Simulation summary

At the r²SCAN+rVV10 level, ZnZrTe3 [Pc] shows a unit cell volume of 2478 Å³ and a number of formula units Z of 16. According to PBEsol, CuMo₇ [#123] has a unit-cell volume (Z = 1) of 119.5 Å³. At the PBEsol level, Ag₇Al [#71] shows a cell volume V (16 atoms) of 263.1 Å³. At the PET-OMat-S (machine-learned potential) level, 8H-carborundum [#186] shows a volume of the unit cell of 167.7 Å³ and a number of formula units Z of 8. According to r²SCAN+rVV10, K5HfO3N [Pbca] has a volume of the conventional unit cell (80 atoms) of 1658 Å³. At the r2SCAN level, PdRuMoO₆ [#7] shows a unit cell volume (72 atoms) of 824.4 Å³. At the r2SCAN level, ordered BaAu₂Si₀.₅Ge₀.₅S₂Se₂ [#3] shows a unit cell volume of 425.1 Å³ and a number of atoms in the cell of 16. At the r²SCAN+U level, Tb₂CrTaO₇ [#91] shows a unit cell volume (44 atoms) of 533.7 Å³. At the PBE level, KRbFe₄As₄ [#65] shows a unit cell volume of 408.0 Å³ and a number of formula units Z of 2. According to PBEsol, ceria (ceric oxide) [#225] has a volume of the unit cell of 157.3 Å³ and a number of atoms in the cell of 12. At the GFN1-xTB (tight binding) level, SbB₅N₆ [#155] shows a volume of the conventional unit cell (hexagonal axes) of 368.7 Å³ and a number of atoms in the cell of 36. According to GAM, Ba₂UCoO₆ [#225] has a conventional cell volume of 610.8 Å³, a number of formula units Z of 4 and a volume per atom of 15.27 Å³. At the HSE06 level, CsKS [#131] shows a cell volume of 242.9 Å³ and a number of atoms in the cell of 6. At the rev-vdW-DF2 level, Tl₄OsO₅ [#79] shows a unit cell volume of 393.6 Å³ and a number of formula units Z of 2. According to r²SCAN+rVV10, ZrNiCuZn [#216] has a cell volume V of 225.7 Å³ and a number of atoms in the cell of 16. According to r2SCAN, CaSiP₂ [#15] has a volume of the conventional unit cell of 1368 Å³ and a number of formula units Z of 16. According to r2SCAN, MgRh2Ga3 [Cmmm] has a cell volume (Z = 2) of 209.8 Å³. According to PBEsol, Ag3PS4 [P-43m] has a unit cell volume of 167.1 Å³ and a number of atoms in the cell of 8. At the HSE12s level, ZrVC [#122] shows a volume of the unit cell of 327.3 Å³ and a number of formula units Z of 8. According to rev-vdW-DF2, YSeF [C2/m] has a volume of the unit cell of 253.0 Å³ and a number of atoms in the cell of 12. At the r2SCAN level, Ta₂Al₃In [#69] shows a conventional cell volume of 530.5 Å³, a number of formula units Z of 4 and a volume per atom of 22.11 Å³. At the rVV10 level, C₃₈H₅₂N₂S₂ [#2] (remark: doubtful: the cell isn't fully relaxed) shows a conventional cell volume (94 atoms) of 797.0 Å³. At the r2SCAN level, VCuSe₂ [#186] shows a unit cell volume (Z = 2) of 139.5 Å³. According to r²SCAN+rVV10, Dy₂Se₂S [#71] has a unit-cell volume of 273.0 Å³ and a number of formula units Z of 2. According to PBE, CV2 [Pbcn] has a unit cell volume of 131.0 Å³ and a number of atoms in the cell of 12. According to AM05, TiMo [#166] has a conventional cell volume (hexagonal axes, 6 atoms) of 93.97 Å³ and a volume per atom of 15.66 Å³. According to LDA, CaLaYAg [#99] has a conventional cell volume of 111.8 Å³ and a number of formula units Z of 1. According to r2SCAN, Ca₈AgAu₂ [#8] has a unit cell volume (Z = 2) of 719.6 Å³. At the r2SCAN level, MgMn2As2 [P42/nmc] shows a cell volume (10 atoms) of 217.3 Å³ and a volume per atom of 21.73 Å³. At the LDA level, B2 MgAg [#221] shows a unit cell volume (Z = 1) of 33.88 Å³. According to r²SCAN+SOC, WPt2Ni [I-4m2] has a unit cell volume (Z = 2) of 112.9 Å³. At the PBEsol level, hafnium metal [#225] shows a volume of the conventional unit cell (4 atoms) of 86.38 Å³ and a volume per atom of 21.59 Å³.